Calculated properties

Au6PdMg [#69] by GGA-PBEsol -> calculated band gap 0.0 eV
FeScSi2 [#55] by r²SCAN -> maximum local spin magnetic moment μ_spin within a sphere 1.88 Bohr magnetons, energy of the most stable non-altermagnetic spin configuration with respect to the most stable altermagnetic one -18 meV per magnetic atom
Mn3WO6 [R-3] by PBEsol+DMFT at 600 K -> magnetic-ion contribution to the states at the poorer edge of the DMFT gap (0 if there is no gap or a wide band sets it) 1 %
ScLaBa3S6 [#167], electrons by r2SCAN+SOC -> thermopower S with 1e+18 carriers/cm³ at 600 K -711 uV/K, thermopower S with 1e+19 carriers/cm³ at 600 K -512 uV/K, thermopower S with 1e+20 carriers/cm³ at 600 K -313 uV/K, thermopower S with 1e+21 carriers/cm³ at 600 K -99 uV/K